Simulation summary

- TiPdPtGa (I-4m2): DFT (r2SCAN) absorptive part of the interband relative permittivity at 0.5 eV 61, absorptive part of the interband relative permittivity at 0.75 eV 53, absorptive part of the interband relative permittivity at 1 eV 41, absorptive part of the interband relative permittivity at 1.25 eV 31, absorptive part of the interband relative permittivity at 1.5 eV 29, absorptive part of the interband relative permittivity at 2 eV 20